First-principles data

compound; symmetry; functional; crystal density [g/cm^3]; E_hull (compound itself excluded from the hull) [meV atom⁻¹]; cohesive energy [eV per atom]; D(E_F) [per eV per atom]
NbNiAs; Pnma; r²SCAN; 8.87; -34; 5.24; 0.15